Computed values

Crystal; Space group; Case; Theory; Remark; Result
InPd5P; No. 123; holes; r²SCAN + spin-orbit coupling; The undoped crystal's own electrons and holes change the coefficient by 10 μV/K or more up to 10²¹ per cm³ at 300 K, up to 10²¹ at 600 K and up to 10²¹ at 900 K, and the second set's often at heavier doping and lower temperature too. Those values, of which some even have their sign reversed, hang on the overlap, and on giving electrons and holes the same relaxation time. r2SCAN can close a real gap; "900 K Seebeck coefficient when doped to 1e+18 carriers per cubic centimeter -4 μV/K; 900 K Seebeck coefficient when doped to 1e+19 carriers per cubic centimeter -4 μV/K; 900 K Seebeck coefficient when doped to 1e+20 carriers per cubic centimeter -4 μV/K; 900 K Seebeck coefficient when doped to 1e+21 carriers per cubic centimeter 1 μV/K"
yttrium sesquiselenide; No. 70; electrons; r²SCAN + spin-orbit coupling; -; "900 K Seebeck coefficient when doped to 1e+18 carriers per cubic centimeter -642 μV/K; 900 K Seebeck coefficient when doped to 1e+19 carriers per cubic centimeter -445 μV/K; 900 K Seebeck coefficient when doped to 1e+20 carriers per cubic centimeter -251 μV/K; 900 K Seebeck coefficient when doped to 1e+21 carriers per cubic centimeter -86 μV/K"
KY2CuS4; Cmcm; electrons; HSE06 + spin-orbit coupling; -; "900 K Seebeck coefficient when doped to 1e+18 carriers per cubic centimeter -618 μV/K; 900 K Seebeck coefficient when doped to 1e+19 carriers per cubic centimeter -421 μV/K; 900 K Seebeck coefficient when doped to 1e+20 carriers per cubic centimeter -229 μV/K; 900 K Seebeck coefficient when doped to 1e+21 carriers per cubic centimeter -66 μV/K"
C14 Al2Hf; No. 194; holes; HSE06 + spin-orbit coupling; -; 900 K Seebeck coefficient when doped to 1e+21 carriers per cubic centimeter 32 μV/K